First-principles data

Compound; Space group; Functional; Remark; Result
TaIrCo₂; P4/mmm; DFT-PBEsol; -; "unit cell volume 50.75 Å³; number of formula units Z 1"
KAg₂SbSe₃S; Cm; DFT-r2SCAN; doubtful: it relaxed to a cell whose proportions differ from the given one's by over 8%; unit cell volume (16 atoms) 449.6 Å³
NaTi₆O₁₂; C2/m; DFT-r2SCAN; -; unit cell volume (Z = 2) 455.2 Å³
BaAuCuGe₂; I4̄m2; DFT-r2SCAN; -; "unit cell volume (10 atoms) 215.0 Å³; volume per atom 21.50 Å³"
Fe4SbAs; P4mm; DFT-PBEsol; -; "unit cell volume 81.59 Å³; number of formula units Z 1"
Ba2SrSi6; P-3m1; PET-OMat-S (machine-learned potential); -; "unit cell volume 225.2 Å³; number of atoms in the cell 9; volume per atom 25.02 Å³"
Ni4VGeO8; Imm2; PBE+U; -; "unit cell volume 291.5 Å³; number of formula units Z 2"
MgLa₂Y; I4̄m2; HISS; -; unit cell volume (8 atoms) 271.2 Å³
TaGa₂Al; I4/mmm; DFT-r2SCAN; -; "unit cell volume 123.7 Å³; number of atoms in the cell 8"
BaSn₂; Pnma; DFT-r2SCAN; -; "unit cell volume 895.0 Å³; number of atoms in the cell 24; volume per atom 37.29 Å³"
InAl₅PSb₅; P3m1; DFT-PBEsol; -; unit cell volume (Z = 1) 342.9 Å³
CdSiF₆; R3̄; BEEF-vdW; -; "unit cell volume (hexagonal axes) 320.2 Å³; number of formula units Z 3"